Task: estimate the r2SCAN result for CuFeSe$_{2}$ (space group #111).
Answer: net magnetic moment μ 0.00 Bohr magnetons per atom